DFT results

When Ti6InGa (P-6m2) is calculated with HISS, the unit cell volume is 134.8 Å³, the number of formula units Z is 1 and the volume per atom is 16.85 Å³.
When V4CuAgGa2 (Pm, monoclinic) is calculated with PBEsol, the unit cell volume (8 atoms) is 109.6 Å³ and the volume per atom is 13.70 Å³.
When Gd2Pt2Cd (P4/mbm, tetragonal) is calculated with r²SCAN, the unit cell volume (Z = 2) is 223.9 Å³.
We ran r2SCAN+rVV10 on K2Pd2Sn (P-3m1) and found that its unit cell volume (Z = 1) is 180.3 Å³.
When Cu2HfS3 (P21/m, monoclinic) is calculated with PET-OMat-S (machine-learned potential), the unit cell volume is 229.7 Å³ and the number of formula units Z is 2.
When Rb2Na2ZrS3Se (P1, triclinic) is calculated with r²SCAN, the unit cell volume (Z = 1) is 321.0 Å³.
We ran SCAN+rVV10 on Ba3Be3AsP2H3 (R3, rhombohedral) and found that its unit cell volume (hexagonal axes, 36 atoms) is 631.8 Å³.
When Ag3NbS2Te2 (C2, monoclinic) is calculated with PBEsol, the unit cell volume is 402.5 Å³ and the number of formula units Z is 2.
When Hf2TiCo3Ge2Si (Pm, monoclinic) is calculated with MACE-MPA-0 (machine-learned potential), the unit cell volume is 130.8 Å³ and the number of formula units Z is 1.
We ran PBEsol on TaNbC2 (R-3m) and found that its unit cell volume (hexagonal axes) is 131.6 Å³ and its number of formula units Z is 3.
When In4LaY (F-43m, cubic) is calculated with HSE06, the unit cell volume (24 atoms) is 630.7 Å³.
When YGe3 (Cmcm, orthorhombic) is calculated with N12, the unit cell volume (16 atoms) is 312.6 Å³.
We ran MACE-MPA-0 (machine-learned potential) on SrNbO2S (P4/mmm) and found that its unit cell volume is 83.30 Å³ and its number of formula units Z is 1.
When PtNi3Al4 (Pm, monoclinic) is calculated with MACE-MPA-0 (machine-learned potential), the unit cell volume (Z = 1) is 103.2 Å³.
When CaLaMgTaO6 (Pc) is calculated with r²SCAN, the unit cell volume is 246.6 Å³ and the number of formula units Z is 2.
When trigonal Te (P3121, trigonal) is calculated with revPBE (remark: doubtful: it relaxed to a cell whose proportions differ from the given one's by over 8%), the unit cell volume is 112.3 Å³, the number of atoms in the cell is 3 and the volume per atom is 37.44 Å³.
We ran rev-vdW-DF2 on NbWS2Se2 (Pm, monoclinic) and found that its unit cell volume is 238.9 Å³ and its number of formula units Z is 2.
We ran PBE on B2 CuPd (Pm-3m) and found that its unit cell volume is 27.40 Å³ and its number of formula units Z is 1.
We ran HSE06 on BaCaSn2O6 (Pmc21, orthorhombic) and found that its unit cell volume is 265.8 Å³, its number of atoms in the cell is 20 and its volume per atom is 13.29 Å³.
When rock-salt SnAs (Fm-3m) is calculated with PBE, the unit cell volume is 195.8 Å³ and the number of formula units Z is 4.
We ran r²SCAN on Cs5PtAu2 (Pbam) and found that its unit cell volume is 726.1 Å³, its number of atoms in the cell is 16 and its volume per atom is 45.38 Å³.
When RbTl2NbSe4 (I-42m, tetragonal) is calculated with TM, the unit cell volume is 498.0 Å³, the number of atoms in the cell is 16 and the volume per atom is 31.13 Å³.
When Li2PbTeO6 (R3, rhombohedral) is calculated with PBE, the unit cell volume (hexagonal axes, Z = 3) is 342.6 Å³ and the volume per atom is 11.42 Å³.
We ran HSE06 on Pb4MgSe2Te3 (I4mm, tetragonal) and found that its unit cell volume is 622.9 Å³ and its number of atoms in the cell is 20.